With r²SCAN+rVV10, we obtain for Zr3Se2 (I4/mmm) an average Bader charge of Zr of 0.85 e and an average Bader charge of Se of -1.27 e.